Calculations on ZrSiS (zirconium silicon sulfide) [P4/nmm, no. 129] with LDA yield a cell volume V of 97.36 Å³ and a number of formula units Z of 2.

With LDA, we obtain for Al2Ni3Ca [P6/mmm, no. 191] a cell volume V (Z = 1) of 85.52 Å³.

Calculations on HfNbB4 [Pmmm] with PBE yield a cell volume V (6 atoms) of 57.64 Å³.

Calculations on Te2SO3 [P-6m2, no. 187] with r2SCAN+rVV10 yield a cell volume V of 152.9 Å³ and a number of atoms in the cell of 6.

Calculations on In3PAs2 [Imm2, no. 44] with LDA yield a cell volume V (12 atoms) of 322.6 Å³ and a volume per atom of 26.89 Å³.

With r2SCAN+rVV10, we obtain for Ti2Ta3Nb4WS16 [P-6m2] a cell volume V (26 atoms) of 469.8 Å³ and a volume per atom of 18.07 Å³.

Calculations on NbVMo2B4 [Amm2] with PET-OMAD-S (machine-learned potential) yield a cell volume V (Z = 2) of 161.7 Å³ and a volume per atom of 10.11 Å³.

Calculations on ScGaO3 [R3c] with PBE yield a cell volume V (hexagonal axes) of 330.6 Å³, a number of atoms in the cell of 30 and a volume per atom of 11.02 Å³.

With PBEsol, we obtain for γ-molybdenum monocarbide a cell volume V (2 atoms) of 20.28 Å³.

With PBEsol, we obtain for Ge2ZrSnO6 [R3m] a cell volume V (hexagonal axes) of 419.1 Å³ and a number of formula units Z of 3.

With r2SCAN+D3(BJ), we obtain for IBr3Cl4 [Pm, no. 6] a cell volume V (Z = 1) of 263.3 Å³ and a volume per atom of 32.91 Å³.

Calculations on Al2CuNi [P4/mmm, no. 123] with r2SCAN yield a cell volume V of 49.04 Å³, a number of atoms in the cell of 4 and a volume per atom of 12.26 Å³.

Calculations on AgBaP7 [P21, no. 4] with r2SCAN yield a cell volume V (Z = 2) of 462.8 Å³ and a volume per atom of 25.71 Å³.

With PBEsol, we obtain for Rb6TeSe2 [Immm] a cell volume V (18 atoms) of 801.7 Å³.

Calculations on KTlLiRhF6 [F-43m] with MS-B86bl yield a cell volume V (Z = 4) of 584.9 Å³.

With MACE-MPA-0+D3(BJ) (machine-learned potential), we obtain for Ag2O3 (silver sesquioxide) [Fdd2, no. 43] a cell volume V (Z = 8) of 511.4 Å³ and a volume per atom of 12.79 Å³.

With r2SCAN, we obtain for CdZn4S3Se2 [Immm, no. 71] a cell volume V of 362.3 Å³, a number of formula units Z of 2 and a volume per atom of 18.12 Å³.

Calculations on Ca5Ga2As6 [Pbam] with r2SCAN yield a cell volume V of 621.1 Å³ and a number of formula units Z of 2.

Calculations on Sc6InN7 [Immm] with PET-MAD-S 1.6 (machine-learned potential) yield a cell volume V (28 atoms) of 320.9 Å³.

With PET-OMat-S (machine-learned potential), we obtain for Zr3Hf2CN4 [I4mm, no. 107] a cell volume V of 242.7 Å³ and a number of atoms in the cell of 20.

Calculations on MgLiCuSiSTe3 [P1] with SevenNet-0 (machine-learned potential) yield a cell volume V (Z = 1) of 212.7 Å³.

With PBEsol, we obtain for Pb2SSe [P3m1, no. 156] a cell volume V (4 atoms) of 133.0 Å³.

With MACE-MPA-0+D3(BJ) (machine-learned potential), we obtain for NS2 [P42nm, no. 102] a cell volume V (24 atoms) of 471.8 Å³ and a volume per atom of 19.66 Å³.

With r2SCAN, we obtain for CoCa2LiH6 [Fm-3m, no. 225] a cell volume V (Z = 4) of 365.6 Å³ and a volume per atom of 9.140 Å³.

With r2SCAN, we obtain for NbVZn4Ga2 [P4/mmm] a cell volume V of 114.8 Å³ and a number of formula units Z of 1.

With PBEsol, we obtain for half-Heusler SnCoV [F-43m, no. 216] a cell volume V (Z = 4) of 188.2 Å³.

Calculations on Mn2SiO4 (dimanganese silicate) [Fd-3m, no. 227] with r2SCAN+U yield a cell volume V of 586.3 Å³, a number of atoms in the cell of 56 and a volume per atom of 10.47 Å³.

With r2SCAN, we obtain for YSc2Si4 [Immm] a cell volume V (Z = 2) of 257.9 Å³.

Calculations on Pt6GaAl [Fm-3m] with r2SCAN yield a cell volume V of 474.2 Å³, a number of formula units Z of 4 and a volume per atom of 14.82 Å³.

With HSE06+D3, we obtain for AsCl2Br [P1, no. 1] a cell volume V (4 atoms) of 145.3 Å³.

Calculations on ZnIn2SnO6 [Pcca] with r2SCAN+rVV10 yield a cell volume V (Z = 8) of 982.4 Å³.

Calculations on CrSmGe3 [P63/mmc, no. 194] with PET-OMat-S (machine-learned potential) yield a cell volume V of 185.6 Å³, a number of atoms in the cell of 10 and a volume per atom of 18.56 Å³.